α-molybdenum digermanide
functional: r2SCAN meta-GGA
rise of the highest Raman-active line for 1% of linear compression: 15.1 cm⁻¹